[PBEsol+DMFT] FeSi4 (space group Fmmm, #69): electronic specific-heat coefficient γ = 5.035 mJ/(mol K²)
[PBEsol+DMFT] MgRh2ZnGa2 (space group P-3m1, #164): electronic specific-heat coefficient γ = 5.526 mJ/(mol K²)
[PBEsol+DMFT] RuAl3 (space group P63/mmc): electronic specific-heat coefficient γ = 2.444 mJ/(mol K²)
[PBEsol+DMFT] ruthenium monoboride (RuB) (space group Immm, #71): electronic specific-heat coefficient γ = 1.592 mJ/(mol K²)
[PBEsol+DMFT] Mg2NiAl (space group P6_3/mmc, #194), uniaxial strain ε = +1.5% along [1-100]: electronic specific-heat coefficient γ = 3.472 mJ/(mol K²)
[PBEsol+DMFT] NbWMn4 (space group P-3m1): electronic specific-heat coefficient γ = 33.576 mJ/(mol K²)
[PBEsol+DMFT] TiS (space group P63/mmc): electronic specific-heat coefficient γ = 4.768 mJ/(mol K²)
[PBEsol+DMFT] Sc5RhNi4 (space group P4/mmm): electronic specific-heat coefficient γ = 16.90 mJ/(mol K²)
[PBEsol+DMFT] ScTi2N (space group Cmmm, #65): electronic specific-heat coefficient γ = 10.668 mJ/(mol K²)
[PBEsol+DMFT] Mg5TiSn2 (space group C222, #21), constrained to the Mg5TiAl2 lattice: electronic specific-heat coefficient γ = 23.840 mJ/(mol K²)
[PBEsol+DMFT] iron hemiboride (Fe2B) (space group I4/mcm, #140): electronic specific-heat coefficient γ = 35.43 mJ/(mol K²) [measured: Sommerfeld coefficient 10.641 mJ/(mol K²)]
[PBEsol+DMFT] Y3Ru2Pt (space group P4/mmm, #123), constrained to the Y3Ru2Ni lattice: electronic specific-heat coefficient γ = 5.538 mJ/(mol K²)